Computed values

## magnesium cadmium sulfide Mg₅CdS₆ [C2/m, monoclinic], H interstitial, growth conditions most conducive to defect formation
r2SCAN with HSE06 band edges results
remark: further charges may be stable
charge-state +1 formation energy (EF at the VB maximum): 0.35 eV
charge-state -1 formation energy (EF at the VB maximum): 5.52 eV